Computed values

Q: What does r2SCAN+rVV10 give for C18H15CrNO3 in P-1?
A: The conduction-band effective mass is 7.10 m_e.